Calculated properties

r2SCAN predicts that TiTa₃In₂C₂ (space group P3m1) has a wavelength (dip in reflectance) of 570 nm and a reflectance (dip in reflectance) of 44 %.